At the r²SCAN+rVV10 level, C$_{19}$H$_{13}$ClO (Pc) shows a hole effective mass along [001] of 3.3 m₀ and a hole effective mass along [010] of 4.7 m₀.